First-principles data

Calculations on MgCo6As2P2 in No. 38 with r²SCAN yield a largest spin moment within a sphere of 0.71 μB and a best other order less best altermagnet of -9.1 meV per magnetic atom.
Calculations on francium mercury fluoride (Fr2HgF4) in No. 139 with r²SCAN yield a nearest neighbours (Hg–F) of 2.23 Å and a nearest neighbours (Fr–F) of 3.05 Å.
Calculations on an isolated sheet of Sc2BiSbTe6 in No. 6 (1 ML) with PET-OMat-S+D3(BJ) (machine-learned potential) yield a cleavage energy of 0.5 J/m².
Calculations on intermetallic Sr2RhIrAl4 in No. 38 with r²SCAN yield a reflectance (450 nm) of 38 %, a reflectance (550 nm) of 49 %, a reflectance (633 nm) of 59 % and a reflectance (650 nm) of 61 %.
With r²SCAN+rVV10, we obtain for P2Se in No. 12 a mean electron mass of 0.71 electron masses.
Calculations on intermetallic NbNi4Ru in No. 216 with r²SCAN + spin-orbit coupling yield an orbital moments (spins along a, Ni) of 0.022 μB and an orbital moments (spins along a, Ru) of 0.024 μB.
Calculations on Cd4ZnTe5 in R3m with Boltzmann equation in r²SCAN+rVV10 yield a share of the lattice thermal conductivity that is tunnelling between modes at 300 K by the Boltzmann equation in r2SCAN of 3.31 %, a ratio of the best direction's lattice thermal conductivity to the worst's at 300 K by the Boltzmann equation in r2SCAN of 1.06, a lattice thermal conductivity in its worst direction at 300 K by the Boltzmann equation in r2SCAN of 3.57 W/(m K), a mean width of the phonons, as a share of their frequency, at 300 K by the Boltzmann equation in r2SCAN of 2.31 % and a mean lattice thermal conductivity at 300 K by the Boltzmann equation in r2SCAN of 3.72 W/(m K).
With r²SCAN+rVV10 shifted to the HSE06 gap, we obtain for (NH4)2SrFe(CN)6 in No. 14 a refractive index at 589 nm (along b) of 1.72, a refractive index at 589 nm (perpendicular to the ab plane) of 1.73 and a refractive index at 589 nm (along a) of 1.73.